DFT results

LiPb3 [I4/mmm] | DFT-r2SCAN | magnetization M: 0.00 μB per atom
MnPd₆Pt [#225] | DFT-r2SCAN | V/N: 14.9 Å3/atom
Sn₃SeS₃ [#11] | r2SCAN+rVV10 | first moment of the normalized tin partial phonon density of states: 101 cm-1 | first moment of the normalized selenium partial phonon density of states: 133 cm-1 | first moment of the normalized sulfur partial phonon density of states: 210 cm-1
LiPdIO₆ [#163] | DFT-r2SCAN | electron effective mass: 4.00 m₀